Simulation summary

1. Al4B6O15 (space group R3): r²SCAN with HSE06 band edges (remark: only lower bounds) p-type doping limit above the VBM 0.56 eV, n-type pinning energy below the conduction band minimum 1.84 eV
2. Zr3SiO8 (110) surface (space group I-42m): DFT (r2SCAN) surface energy σ 1.48 J m⁻²
3. Ge5Si11 (space group Cm), (001) surface, ending in Ge over Ge and Ge, from the bulk band edges: DFT (r2SCAN) surface ionization potential 4.59 eV
4. hafnium zirconate (space group Pc), Mg_i migration, ordered ferroelectric, q = +2: DFT (r2SCAN) migration barrier along [1 0 0] 2.37 eV, two-dimensional migration barrier ΔEm in the (0 1 0) plane (upper limit) 2.82 eV, 3D migration energy Em (upper bound) 3.44 eV
5. Fe6Ga (space group R-3m): DFT (r2SCAN) K0 171 GPa
6. Ag2CuSiSe4 (space group I-4): DFT (r2SCAN) average Bader charge of Ag 0.37 e, average Bader charge of Cu 0.49 e, average Bader charge of Si 2.13 e, average Bader charge of Se -0.84 e
7. MgZrAu2Ga2 (space group P-6m2): DFT (r2SCAN) ρ × λ (worst axis) 20.9 ×10⁻¹⁶ Ω m²
8. Sc3Co2Ga9 (space group Immm): DFT (r2SCAN) Ga 4p orbital occupancy per atom 2.3, barycentre of the filled part of the Ga 4p band referenced to the Fermi energy -3.98 eV